Calculated properties

## PdSe2O5 (space group C2/c)
HSE06+D3 results
conventional cell volume: 458.2 Å³
number of atoms in the cell: 32

## SnSi5C4Ge2 (space group Pmm2)
GFN1-xTB (tight binding) results
cell volume V: 176.9 Å³
number of formula units Z: 1

## ZrAlB4 (space group Pmmm)
DFT (PBE) results
cell volume (6 atoms): 56.68 Å³

## Ruddlesden-Popper Sr4Fe3O10
r2SCAN+U results
unit cell volume (Z = 2): 412.8 Å³

## VS (space group F-43m)
DFT (PBEsol) results
unit cell volume: 148.3 Å³
number of atoms in the cell: 8

## Ag3Cu (space group I4/mmm)
DFT (PBEsol) results
volume of the conventional unit cell (Z = 2): 123.2 Å³
volume per atom: 15.40 Å³

## BeSnPBi (space group Cc)
DFT (PBEsol) results
cell volume (Z = 4): 387.3 Å³

## SnHfSi2O8 (space group C2)
SevenNet-0 (machine-learned potential) results
unit cell volume (24 atoms): 512.2 Å³

## YGa3O6 (space group R3)
PET-OMAD-S (machine-learned potential) results
conventional cell volume (hexagonal axes, Z = 3): 320.2 Å³
volume per atom: 10.67 Å³

## Na2In2GeSe6 (space group Cc)
r2SCANh results
unit cell volume (Z = 4): 1287 Å³

## TiNi6Ga (space group P4/mmm)
DFT (PBEsol) results
volume of the conventional unit cell: 88.84 Å³
number of atoms in the cell: 8

## BaPdLiGa (space group R3m)
MS1 results
volume of the conventional unit cell (hexagonal axes, 12 atoms): 293.1 Å³
volume per atom: 24.43 Å³

## LiSr2CuAs2 (space group Pmmn)
r2SCAN+rVV10 results
unit cell volume: 272.3 Å³
number of formula units Z: 2
volume per atom: 22.69 Å³

## LuOF (space group R-3m)
r2SCAN meta-GGA results
unit cell volume (hexagonal axes, 18 atoms): 224.6 Å³

## RuMo2Se4 (space group P-1)
r2SCAN meta-GGA results
unit-cell volume (14 atoms): 304.6 Å³

## Ca4YScSe6 (space group C2/m)
BEEF-vdW results
conventional cell volume (24 atoms): 606.1 Å³

## Na2BaS2 (space group I4/mmm)
DFT (PBEsol) results
unit cell volume (Z = 2): 240.0 Å³

## HgTe (space group Pmmn)
Stillinger-Weber (force field) results
conventional cell volume: 465.4 Å³
number of formula units Z: 6

## stannite-type Cu2CoSnS4
r2SCANh results
cell volume V: 312.5 Å³
number of formula units Z: 2

## η-AuSn4 (space group Ccce)
r2SCAN meta-GGA results
cell volume V: 510.7 Å³
number of atoms in the cell: 20
volume per atom: 25.54 Å³

## thortveitite-type Sc2Si2O7
rigid-ion Morse (force field) results
volume of the conventional unit cell: 256.4 Å³
number of formula units Z: 2

## BiAlO3 (space group I4/m)
r2SCAN+rVV10 results
conventional cell volume (40 atoms): 498.8 Å³
volume per atom: 12.47 Å³

## Cu2HgSnSe2Te2 (space group Fmm2)
HSE06 hybrid DFT results
unit cell volume: 885.1 Å³
number of formula units Z: 4

## CdIn4Sb4S (space group R3m)
TM results
unit-cell volume (hexagonal axes, 30 atoms): 980.4 Å³
volume per atom: 32.68 Å³

## HfNb2MoC4 (space group C2/m)
MS-PBEl results
conventional cell volume (Z = 2): 179.7 Å³

## FeCuZn4 (space group C2/m)
r2SCAN meta-GGA results
conventional cell volume: 156.0 Å³
number of atoms in the cell: 12

## Ti2NbCu12 (space group I4/m)
DFT (PBEsol) results
volume of the conventional unit cell (30 atoms): 369.7 Å³

## NaRb2Ag3BiSb (space group R3m)
r2SCAN meta-GGA results
volume of the conventional unit cell (hexagonal axes): 828.8 Å³
number of formula units Z: 3
volume per atom: 34.53 Å³

## KMoH2Cl8 (space group P-1)
r2SCAN+U+rVV10 results
unit cell volume: 307.2 Å³
number of formula units Z: 1

## Zr3PtPd2Al3 (space group P-62m)
r2SCAN meta-GGA results
unit cell volume (9 atoms): 159.7 Å³
volume per atom: 17.74 Å³

## Sc5In2N7 (space group I4/mmm)
DFT (PBEsol) results
conventional cell volume: 325.4 Å³
number of atoms in the cell: 28

## CsSc2ThTe2 (space group P-3m1)
r2SCAN meta-GGA results
volume of the unit cell: 198.8 Å³
number of formula units Z: 1